DFT results

C6H5Cl3Se (space group P-1) by r2SCAN+rVV10 → unit cell volume (Z = 4) 807.6 Å³, volume per atom 13.46 Å³
chromium manganese scandium nitride CrMn2ScN (space group P4/mmm) by PET-OMat-S (machine-learned potential) → volume of the unit cell 117.7 Å³, number of formula units Z 2